First-principles data

| Compound | Symmetry | Functional | Result |
|---|---|---|---|
| Pd7Y3As4 | No. 12 | r2SCAN | unit-cell volume (Z = 2) 497.8 Å³; volume per atom 17.78 Å³ |
| CsCl-type RuSc | - | revPBE+D3 | unit-cell volume (Z = 1) 31.32 Å³ |